Within r²SCAN, SrAgSF (Cmme) is found to have a unit-cell volume of 315.5 Å³ and a number of formula units Z of 4.
Cs2TlAgCl6 (Fm-3m) was studied in r²SCAN+rVV10, where its unit-cell volume equals 1162 Å³, its number of formula units Z equals 4 and its volume per atom equals 29.05 Å³.
monoclinic GaAl$_3$In$_2$As$_4$P$_2$ (Cm) was studied in LDA, where its cell volume (Z = 2) equals 556.1 Å³ and its volume per atom equals 23.17 Å³.
rhombohedral V$_2$Nb$_2$C$_3$ (R$\bar{3}$m) was studied in r²SCAN, where its unit cell volume (hexagonal axes) equals 235.2 Å³ and its number of atoms in the cell equals 21.
Within HSE06, rhombohedral SnMgPb$_2$Te$_4$ (R$\bar{3}$m) is found to have a unit cell volume (hexagonal axes, 24 atoms) of 764.7 Å³.
cubic GaB$_3$P$_4$ (P$\bar{4}$3m) was studied in MACE-MPA-0 (machine-learned potential), where its cell volume (Z = 1) equals 107.7 Å³.
Within PET-OMat-S (machine-learned potential), CsCuMoS4 (F-43m) is found to have a unit cell volume of 1082 Å³ and a number of atoms in the cell of 28.
Within HISS, TaNbP4 (P1) is found to have a unit-cell volume of 93.64 Å³ and a number of formula units Z of 1.
rhombohedral antimony(III) selenide was studied in PBE+D4, where its unit cell volume (hexagonal axes) equals 393.0 Å³ and its number of formula units Z equals 3.
Within PBE, trigonal PtPdTe$_2$ (P$\bar{3}$m1) is found to have a volume of the unit cell (Z = 1) of 88.78 Å³.
trigonal Cd$_2$Cu$_2$Ca$_3$P$_4$ (P$\bar{3}$m1) was studied in PBEsol, where its volume of the unit cell (11 atoms) equals 214.6 Å³.
Within PBEsol, Na2MnSiSe4 (P-4) is found to have a unit cell volume of 203.2 Å³ and a number of atoms in the cell of 8.